Computed values

According to DFT (r2SCAN), CdIn2Se4 (I-42m) has an E<sub>f</sub> of -0.74 eV atom⁻¹.
Measurements on Nb2N (hexagonal, P63/mmc) find a formation enthalpy of -253.1 kJ/mol (298 K). At the SevenNet-0 (machine-learned potential) level, Nb<sub>2</sub>N (niobium nitride) (P6<sub>3</sub>/mmc, #194) shows an E<sub>f</sub> of -0.52 eV atom⁻¹.
At the DFT (r2SCAN) level, Nb<sub>4</sub>AlC<sub>2</sub>P (P-6m2, #187) shows an E<sub>f</sub> of -0.73 eV atom⁻¹.
At the DFT (r2SCAN) level, CaZr<sub>5</sub>N<sub>6</sub> (calcium zirconium nitride) (C2/m, #12) shows an E<sub>f</sub> of -1.88 eV atom⁻¹.